We ran GGA-PBEsol on Ba3O2Se (space group P-3m1) and found that its unit cell volume is 148.1 Å³, its number of formula units Z is 1 and its volume per atom is 24.69 Å³. We ran GGA-PBEsol on Rh and found that its unit cell volume (4 atoms) is 53.97 Å³. We ran r²SCAN on Mn8Ti5 (space group Cm) and found that its unit cell volume is 377.5 Å³ and its number of formula units Z is 2. When Sr2IrSi (space group Amm2) is calculated with r²SCAN, the unit cell volume (Z = 2) is 221.4 Å³. When Ru16TiBi7O48 (space group P-31m) is calculated with r²SCAN, the unit cell volume (Z = 1) is 888.5 Å³. When InTe2 (space group P21/c) is calculated with r²SCAN+rVV10, the unit cell volume is 838.6 Å³ and the number of formula units Z is 8. We ran GGA-PBE on MoW2GeSi5 (space group Cm) and found that its unit cell volume (Z = 2) is 251.3 Å³ and its volume per atom is 13.96 Å³. When CoCs2S2F (space group P-3m1) is calculated with r²SCAN, the unit cell volume is 132.7 Å³ and the number of formula units Z is 1. We ran GFN1-xTB (tight binding) on B10N8AsP (space group C222) and found that its unit cell volume is 285.0 Å³ and its number of atoms in the cell is 40. We ran MACE-MPA-0 (machine-learned potential) on Ti2PbCaO6 (space group P4/mmm) and found that its unit cell volume is 121.3 Å³ and its number of formula units Z is 1. We ran HSE on ScMg3 (space group P63/mmc) and found that its unit cell volume (Z = 2) is 183.6 Å³ and its volume per atom is 22.95 Å³. When VTi3O8 (space group C2/m) is calculated with SevenNet-0 (machine-learned potential), the unit cell volume is 255.2 Å³ and the number of formula units Z is 2.